First-principles data

r2SCAN run on V2Ni6Cu [P42/mnm] finished: interband ε2 (0.5 eV) = 57, interband ε2 (0.75 eV) = 56, interband ε2 (1 eV) = 55, interband ε2 (1.25 eV) = 51, interband ε2 (1.5 eV) = 46, interband ε2 (2 eV) = 43
r2SCAN run on W2RhPt [P4/mmm] finished: states at Fermi level with spin-orbit coupling = 0.60 per eV per atom, cohesive energy with spin-orbit coupling = 6.59 eV/atom
r²SCAN+SOC run on Mg3CdO4 [Pmn21], holes finished: highest power factor over relaxation time (300 K) = 23 ×10¹⁰ W/(m K² s), highest power factor over relaxation time (600 K) = 31 ×10¹⁰ W/(m K² s), highest power factor over relaxation time (900 K) = 31 ×10¹⁰ W/(m K² s)
r2SCAN run on CoNiB [Fdd2] finished: nearest neighbours (Co–B) = 1.93 Å, nearest neighbours (Ni–B) = 2.02 Å
r²SCAN+rVV10 run on Sr2Bi2Te5 [P-3m1] finished: shear modulus = 19.7 GPa, Young's modulus = 49.2 GPa, Poisson ratio = 0.25, density = 6.32 g/cm³, hydrostatic bulk modulus = 31.6 GPa, universal anisotropy index = 1.6
r2SCAN run on MoPt6Zn [P4/mmm] finished: log moment slope with log volume = 2.31, hydrostatic bulk modulus = 255 GPa
r2SCAN run on Ca2Au2Zn3 [C2/m] finished: nearest neighbours (Au–Zn) = 2.69 Å, nearest neighbours (Zn–Zn) = 2.71 Å, nearest neighbours (Ca–Au) = 2.99 Å
PET-OMat-S (machine-learned potential) run on Pb2Sn2MgSe5 [R3m] (remark: without LO-TO splitting) finished: highest zone-center phonon frequency = 226 cm-1
r²SCAN+rVV10 shifted to the HSE06 gap run on Mo2TeS3 [P3m1] finished: calculated onset above band gap = 1.14 eV, onset of direct absorption at 10 per μm = 1.83 eV, direct absorption at 589 nm = 17 per μm, efficiency of an ideal solar cell 0.5 μm thick by direct absorption = 6.4 %
r²SCAN+rVV10 run on K3TlIn2Cl6 [C2/m] finished: field gradient Vzz (Tl) = -1.60 ×10²¹ V/m², field gradient's asymmetry (Tl) = 0.02, field gradient Vzz (In) = -0.59 ×10²¹ V/m², field gradient's asymmetry (In) = 0.02, quadrupole coupling size (In) = 11.1 MHz, highest NQR line (In) = 1.85 MHz
r2SCAN run on Ca6PdPt2 [Immm] finished: daylight through a 10 nm film = 41 %, width of hyperbolic range = 0.00 eV, mean interband ε2 from 800 to 2500 nm = 28
r2SCAN run on cubic tin dioxide [Pa-3] finished: mean Bader basin volume (Sn) = 9.9 Å³, mean Bader basin volume (O) = 11.7 Å³
AMSET without the carriers' screening of phonons (r²SCAN's bands fitted to HSE06's, with spin-orbit coupling) run on ZrOTe [P4/nmm] finished: mobility of holes at 600 K by AMSET = 31 cm²/(V s), peak power factor with holes at 600 K by AMSET = 18.6 μW/(cm K²), Seebeck coefficient with 10¹⁹ holes per cm³ at 600 K by AMSET = 338 μV/K, peak figure of merit with holes at 600 K for an assumed lattice = 0.49, mobility of holes at 600 K by AMSET along the second-best axis = 40 cm²/(V s), rate at which polar phonons scatter holes in the pure crystal at 600 K = 99.1 per ps
r2SCAN run on La2Pt6GaB [I4mm] finished: quadrupole coupling size (Ga) = 17.8 MHz, highest NQR line (Ga) = 8.91 MHz, field gradient Vzz (B) = -0.73 ×10²¹ V/m², field gradient's asymmetry (B) = 0.00, quadrupole coupling size (B) = 0.721 MHz, highest NQR line (B) = 0.360 MHz
HSE06 run on alpha-quartz SiO2 [P3221], Ge on Si's site next to Ge on Si's site finished: metastable transition level above valence band (0/-1) = 7.02 eV, metastable transition level below conduction band (0/-1) = 0.76 eV
BEEF-vdW run on Y5Pd4Ga [P4/mmm], (110) facet, 9.8 Å thick film (remark: doubtful: it includes the strain energy of another functional's geometry) finished: surface energy = 1.09 J/m2
PBEsol run on HfNi7 [P-6m2] finished: formation energy = -0.18 eV/atom
r2SCAN run on Cu3AlTe4 [P-43m] finished: volume = 24.8 Å³/atom
r²SCAN+rVV10 run on AgCuCdSiTe4 [I-4] finished: net magnetic moment = 0.00 μB/atom
PET-OMat-S (machine-learned potential) run on SrHfCuAs2 [I-4m2] finished: formation energy = -0.75 eV/atom
HSE06 run on BaLa2MnSe5 [I4/mcm] finished: calculated least direct gap = 1.66 eV
r²SCAN+rVV10 run on Te50S40Si10 glass (remark: a learned potential made the glass) finished: density = 4.20 g/cm³
r²SCAN with HSE06 band edges run on Zn2GeSiN4 [I-4], Ni on Zn's site, site 2c at 0 0.5 0.25 finished: zero phonon line (electron capture at charge +1) = 2.86 eV, relaxation energy (electron capture at charge +1) = 0.42 eV, mean phonon energy (electron capture at charge +1) = 75 meV, lower bound on the Huang Rhys factor (electron capture at charge +1) = 5.6, classical barrier to nonradiative capture (electron capture at charge +1) = 3.57 eV, emission peak if radiative (electron capture at charge +1) = 2.44 eV
PBEsol run on TaIr4Ga3 [I4/mmm] finished: net magnetic moment = 0.00 μB/atom